{"compound": "MgInAlTe4 (magnesium indium aluminum telluride)", "space_group": "I-4, No. 82", "method": "r2SCAN+rVV10", "volume of the unit cell [Å³]": 469.1, "number of formula units Z": 2}
{"compound": "Sb2Te3", "space_group": "R-3m", "method": "CHGNet 0.3.0+D3(BJ) (machine-learned potential)", "unit-cell volume (hexagonal axes) [Å³]": 474.2, "number of formula units Z": 3}
{"compound": "RbIr2Ge2 (rubidium iridium germanide)", "space_group": "I4/mmm, No. 139", "method": "r2SCAN meta-GGA", "unit-cell volume (10 atoms) [Å³]": 226.5}
{"compound": "AgBSiO4", "space_group": "I-4", "method": "DFT (PBEsol)", "volume of the conventional unit cell (14 atoms) [Å³]": 156.0}
{"compound": "Y2HfAg", "space_group": "P4/mmm", "method": "r2SCAN meta-GGA", "conventional cell volume [Å³]": 101.0, "number of formula units Z": 1}
{"compound": "NaZn3 intermetallic", "space_group": "Pm-3m, No. 221", "method": "DFT (PBEsol)", "volume of the unit cell (Z = 1) [Å³]": 67.84}
{"compound": "Ga2PN", "space_group": "P-4m2, No. 115", "method": "DFT-LDA", "cell volume V [Å³]": 59.99, "number of atoms in the cell": 4, "volume per atom [Å³]": 15.00}
{"compound": "Si3Ge5", "space_group": "P-43m, No. 215", "method": "MACE-MPA-0 (machine-learned potential)", "cell volume V [Å³]": 176.4, "number of formula units Z": 1}
{"compound": "NaVO3 (sodium vanadium oxide)", "space_group": "Cm, No. 8", "method": "r2SCAN meta-GGA", "unit-cell volume (10 atoms) [Å³]": 116.0}
{"compound": "Ti2InC (titanium indium carbide)", "space_group": "R-3m, No. 166", "method": "r2SCAN meta-GGA", "cell volume (hexagonal axes, Z = 3) [Å³]": 180.4}
{"compound": "K4ZnP2 (potassium zinc phosphide)", "space_group": "R-3m, No. 166", "method": "SevenNet-l3i5 (machine-learned potential)", "cell volume V (hexagonal axes) [Å³]": 733.6, "number of atoms in the cell": 21}
{"compound": "fcc Ir", "space_group": "Fm-3m", "method": "GFN1-xTB (tight binding)", "unit cell volume [Å³]": 61.00, "number of atoms in the cell": 4}